Simulation summary

monoclinic In3MgPd (space group #14) by r2SCAN meta-GGA → computed band gap 0.0 eV
Ti2TaTe6 (space group C2/m) by r2SCAN+rVV10 → elastic constant (C11) 38.9 GPa, elastic constant (C12) 19.5 GPa, elastic constant (C13) 16.5 GPa, elastic constant (C22) 92.8 GPa, elastic constant (C23) 16.0 GPa, elastic constant (C33) 82.8 GPa
tetragonal As4BeSi2Zn(001) slab (space group #82), top layer a half-occupied layer of ZnSi, then 2 As, from the bulk band edges by HSE06 hybrid DFT → surface ionization energy 4.8 eV
rhombohedral Mg2O6TaV (space group #146) by HSE06 hybrid DFT → electronic permittivity 4.14, refractive index 2.04, birefringence 0.016, reflectance below the gap 0.116, electronic polarisability 12.9 Å³ per formula unit
Na2BiAcF8 (space group Pmmm) by r2SCAN shifted to the HSE06 gap → refractive index at long wavelengths 1.57, electronic permittivity 2.46, refractive index at 589 nm 1.58, birefringence at long wavelengths 0.021, birefringence at 589 nm 0.022, Abbe number 55
orthorhombic AsAuTe (space group #29) by r2SCAN+rVV10 and r2SCAN → strongest infrared line 223 cm-1, strongest infrared line's intensity 21.1 km/mol, total infrared intensity 76.5 km/mol, highest polar longitudinal frequency 224 cm-1
cubic AlO4V (space group #216) by LDA+U (remark: without LO-TO splitting) → top optical phonon 1059 cm-1
monoclinic BiCaO3 (space group #14) by r2SCAN meta-GGA → energy above hull 20 meV/atom, cohesive energy 4.57 eV/atom, density 6.87 g/cm³, formation energy with spin-orbit coupling -1.899 eV/atom
tetragonal BaGaIr2Si (space group #129) by r2SCAN meta-GGA → permittivity at 633 nm (ε1) 2.7, permittivity at 633 nm (ε2) 17
tetragonal BaSnZn (space group #129) by r2SCAN meta-GGA → elastic constant (C11) 68.3 GPa, elastic constant (C12) 17.8 GPa, elastic constant (C13) 21.8 GPa, elastic constant (C33) 50.1 GPa, elastic constant (C44) 17.6 GPa, elastic constant (C66) 36.0 GPa
monoclinic Ag2F3 (space group #15) by r2SCAN meta-GGA → computed least direct gap 0.72 eV
tetragonal In2MgSe4 (space group #111) by r2SCAN meta-GGA → computed band gap 1.6 eV
tetragonal AlCu4Ga3Y2 (space group #115) by r2SCAN meta-GGA → energy of formation -0.5 eV/atom
triclinic Mo13V2 (space group #2) by r2SCAN meta-GGA → shear modulus 119 GPa, Young's modulus 310 GPa, Poisson ratio 0.30, density 9.76 g/cm³, hydrostatic bulk modulus 264 GPa, universal anisotropy index 0.34
monoclinic CaI6U (space group #15) by r2SCAN+rVV10 → energy of formation -1.4 eV/atom
tetragonal Ba2ZrO4(001)/tetragonal ZrO2(001) by r2SCAN+rVV10 with HSE06 band edges → valence offset (film less substrate) 3.77 eV, conduction offset (film less substrate) 2.69 eV